Computed values

At the HSEsol level, beta-sodium ferrite (remark: in its own antiferromagnetic order) shows a magnetic moment per formula unit of 0.00 μB.

At the r²SCAN+rVV10 level, HfSiTe₄ (space group C2/m, monoclinic) shows a magnetic moment per formula unit of 0.00 μB.